Computed values

Crystal; Space group; Theory; Result
Zn₂InSbO₆; C2/c; r2SCAN meta-GGA; "mean Bader basin volume V_Bader of Zn 11.5 Å³; mean Bader basin volume V_Bader of In 12.6 Å³; mean Bader basin volume V_Bader of Sb 9.4 Å³; mean Bader basin volume V_Bader of O 14.8 Å³"
Cu3Ga4; C2/m; r2SCAN meta-GGA; "mean Bader basin volume V_Bader of Cu 13.5 Å³; mean Bader basin volume V_Bader of Ga 16.1 Å³"
Cs₂LiNbSe₄; Fddd; r2SCAN+rVV10; "mean Bader basin volume V_Bader of Cs 40.0 Å³; mean Bader basin volume V_Bader of Li 3.7 Å³; mean Bader basin volume V_Bader of Nb 15.7 Å³; mean Bader basin volume V_Bader of Se 44.2 Å³"
LiCaGe₂; Pnma; r2SCAN meta-GGA; "mean Bader basin volume V_Bader of Li 3.8 Å³; mean Bader basin volume V_Bader of Ca 14.9 Å³; mean Bader basin volume V_Bader of Ge 32.6 Å³"
PdPt4Zn2; R-3m; r2SCAN meta-GGA; "mean Bader basin volume V_Bader of Pd 14.8 Å³; mean Bader basin volume V_Bader of Pt 16.8 Å³; mean Bader basin volume V_Bader of Zn 10.4 Å³"
BaAgTe₂; P4/nmm; r2SCAN+rVV10; "mean Bader basin volume V_Bader of Ag 21.9 Å³; mean Bader basin volume V_Bader of Ba 27.3 Å³; mean Bader basin volume V_Bader of Te 37.7 Å³"
KZn₁₃; Fm3̄c; r2SCAN meta-GGA; "mean Bader basin volume V_Bader of K 18.6 Å³; mean Bader basin volume V_Bader of Zn 15.8 Å³"
PbBiO₂I; Cmcm; r2SCAN meta-GGA; "mean Bader basin volume V_Bader of Pb 22.9 Å³; mean Bader basin volume V_Bader of Bi 21.3 Å³; mean Bader basin volume V_Bader of O 14.0 Å³; mean Bader basin volume V_Bader of I 42.1 Å³"